Calculated properties

crystal  space group  system  functional  result
Na2Si3O7  C2/c  compare: mixture  PBEsol against the same mixture  energy in PBEsol above the mixture of its competing phases 41 meV per atom
HfSn(PO4)2  P1, triclinic  -  PBE  volume 16 Å³ per atom